GaVO3 in P21/m by r²SCAN+U (remark: without LO-TO splitting) → top zone-centre optical mode 739 cm^-1
Nb₃PtS₆Se₂ in P3m1 by r²SCAN+rVV10 → volume 20 Å³/atom
Cu7Cd in Fm-3m, at 10 GPa by HSE06 → near-Fermi-level density of states (DOS, window half-width ≈ 0.2 eV) 0.221 states/eV per atom
Ti (0001) (P6₃/mmc) contact to KGa₃ (110) (I4̄m2) by r²SCAN+rVV10 with HSE06 band edges (remark: this method failed a lab check: a barrier's change between two metals on one substrate) → barrier height ΦBn 0.550 eV, barrier height ΦBp -0.0313 eV